{"compound": "rhombohedral B2NP", "space_group": "R3m, #160", "method": "SevenNet-l3i5 (machine-learned potential)", "remark": "doubtful: it relaxed to a cell whose proportions differ from the given one's by over 8%", "unit cell volume (hexagonal axes, 12 atoms) [Å³]": 97.07, "volume per atom [Å³]": 8.089}